r²SCAN predicts that CeMgIrIn3 (No. 63) has a volume per atom of 23.5 Å³/atom.
GGA-PBE predicts that MoFeGe (No. 62) has a largest local spin magnetic moment μ_spin of 0.000 μB.
GGA-PBEsol gives hexagonal OsB2 a net magnetization of 0.00 μB/atom.
r2SCAN+rVV10 gives GaAsCl (P-3m1) an exfoliation energy of 10.4 meV Å⁻².
LDA predicts that HfZrGeSi (P4/mmm) has an E_f of -0.72 eV atom⁻¹.
HSE gives CuBO2 (No. 122) a volume per atom of 8.0 Å³/atom.
SCAN predicts that a (110) slab of ZnS (with a thickness of about 10 Å) has a computed direct gap Eg,dir of 2.955 eV.
r2SCAN with spin-orbit coupling gives Zn7Ga2H2Te9 (Amm2) a spin splitting at the top of the valence band with the r2SCAN meta-GGA of 2 meV, an αR (VBM, r2SCAN) of 0.22 eV Å, a r2SCAN share of the spin texture along one axis near the VBM of 98 %, a r2SCAN overall share of valence-band-edge spins along a single axis of 94 % and a r2SCAN spin splitting at the conduction band minimum of 12 meV.